Formula	Symmetry	Theory	Result
calcite-type gallium borate	-	r²SCAN, harmonic	top of the phonon spectrum by r2SCAN 1422 cm⁻¹; lowest phonon among the waves that double the cell (negative if imaginary) by r2SCAN 145 cm⁻¹; ratio of the lowest phonon gap's upper edge to its lower (1 if there is no gap) by r2SCAN 1.21; harmonic heat capacity per volume at 298 K by r2SCAN 2.912 MJ/(m³·K)
Rh12Ba2Sb7	P-6, hexagonal	r²SCAN, harmonic	top of the phonon spectrum by r2SCAN 243 cm⁻¹; lowest phonon among the waves that double the cell (negative if imaginary) by r2SCAN 19 cm⁻¹; ratio of the lowest phonon gap's upper edge to its lower (1 if there is no gap) by r2SCAN 1.04; root-mean-square displacement of Sb along one axis at 0 K by r2SCAN 0.0356 Å; mean frequency of Sb's vibrations by r2SCAN 149 cm⁻¹; mean force constant of Sb by r2SCAN 189 N/m